With r²SCAN, we obtain for cubic NaSrCrH6 in F-43m a conduction-band density-of-states effective mass of 2.7 m_0, an effective conduction band density of states (300 K) of 1.1e+20 cm⁻³, a separation between the lowest conduction band and the next one of the same spin of 0.39 eV, an effective hole mass for density of states calculations of 32 m_0, an effective valence band density of states (300 K) of 4.6e+21 cm⁻³ and a VB1–VB2 splitting in the spin channel of the VBM of 0.00 eV. Calculations on Cs2KI3 in P-3m1 with r2SCAN+rVV10 yield a conduction-band density-of-states effective mass of 0.35 m_0, an effective conduction band density of states (300 K) of 5.2e+18 cm⁻³, an energy offset of the second conduction band from the first of 1.07 eV, a hole effective mass of 3.4 m_0, an effective hole mass for density of states calculations of 4.6 m_0 and an effective valence band density of states (300 K) of 2.5e+20 cm⁻³. With r2SCAN+rVV10, we obtain for TlPdPaSe3 in Cmcm a conduction-band density-of-states effective mass of 18 m_0, an effective conduction band density of states (300 K) of 1.9e+21 cm⁻³, an energy offset of the second conduction band from the first of 0.00 eV, a hole effective mass of 2.5 m_0, an effective hole mass for density of states calculations of 3.1 m_0 and an effective valence band density of states (300 K) of 1.3e+20 cm⁻³. With r2SCAN+U+rVV10, we obtain for Cs2RbVBr6 in Fm-3m a conduction-band density-of-states effective mass of 4.8 m_0, an effective conduction band density of states (300 K) of 2.6e+20 cm⁻³, a separation between the lowest conduction band and the next one of the same spin of 1.17 eV, a separation between Ec↑ and Ec↓ of 1.19 eV, a hole effective mass of 8.6 m_0 and an effective hole mass for density of states calculations of 7.1 m_0. With r2SCAN+rVV10, we obtain for rhombohedral K4Y3InS8 in R-3m a conduction-band density-of-states effective mass of 0.39 m_0, an effective conduction band density of states (300 K) of 6.1e+18 cm⁻³, an energy offset of the second conduction band from the first of 1.11 eV, a hole effective mass of 1.1 m_0, an effective hole mass for density of states calculations of 1.9 m_0 and an effective valence band density of states (300 K) of 6.7e+19 cm⁻³. Calculations on trigonal Ce2H2BrCl3 in P3m1 with r2SCAN+rVV10 yield a conduction-band density-of-states effective mass of 12 m_0, an effective conduction band density of states (300 K) of 1.1e+21 cm⁻³, a separation between the lowest conduction band and the next one of the same spin of 0.04 eV, a separation between Ec↑ and Ec↓ of 0.83 eV, a hole effective mass of 28 m_0 and an effective hole mass for density of states calculations of 15 m_0. Calculations on monoclinic Na2BrF8 in C2/m with r²SCAN yield a conduction-band density-of-states effective mass of 20 m_0, an effective conduction band density of states (300 K) of 2.2e+21 cm⁻³, a separation between the lowest conduction band and the next one of the same spin of 1.64 eV, a separation between Ec↑ and Ec↓ of 1.64 eV, a hole effective mass of 21 m_0 and an effective hole mass for density of states calculations of 18 m_0. With r2SCAN+rVV10, we obtain for CsTl3Cl4 in Cmmm a conduction-band density-of-states effective mass of 0.87 m_0, an effective conduction band density of states (300 K) of 2.1e+19 cm⁻³, an energy offset of the second conduction band from the first of 0.36 eV, a hole effective mass of 0.55 m_0, an effective hole mass for density of states calculations of 0.83 m_0 and an effective valence band density of states (300 K) of 1.9e+19 cm⁻³. With r2SCAN+rVV10, we obtain for monoclinic In3PaBr7 in Cm a conduction-band density-of-states effective mass of 9.5 m_0, an effective conduction band density of states (300 K) of 7.4e+20 cm⁻³, a separation between the lowest conduction band and the next one of the same spin of 0.00 eV, a separation between Ec↑ and Ec↓ of 0.53 eV, an effective hole mass for density of states calculations of 16 m_0 and an effective valence band density of states (300 K) of 1.6e+21 cm⁻³. Calculations on monoclinic BeSb2 in C2/c with r2SCAN+rVV10 yield a conduction-band density-of-states effective mass of 1.1 m_0, an effective conduction band density of states (300 K) of 2.7e+19 cm⁻³, an energy offset of the second conduction band from the first of 0.06 eV, a hole effective mass of 0.23 m_0, an effective hole mass for density of states calculations of 0.53 m_0 and an effective valence band density of states (300 K) of 9.6e+18 cm⁻³. With r2SCAN+U, we obtain for tetragonal Rb2CrCl2F4 in I4/mmm a conduction-band density-of-states effective mass of 21 m_0, an effective conduction band density of states (300 K) of 2.4e+21 cm⁻³, a separation between the lowest conduction band and the next one of the same spin of 1.44 eV, a hole effective mass of 6.4 m_0, an effective hole mass for density of states calculations of 14 m_0 and an effective valence band density of states (300 K) of 1.3e+21 cm⁻³. Calculations on triclinic Mg2Ta2O7 in P-1 with r²SCAN yield a conduction-band density-of-states effective mass of 2.0 m_0, an effective conduction band density of states (300 K) of 7.3e+19 cm⁻³, an energy offset of the second conduction band from the first of 0.72 eV, a hole effective mass of 3.2 m_0, an effective hole mass for density of states calculations of 5.4 m_0 and an effective valence band density of states (300 K) of 3.1e+20 cm⁻³.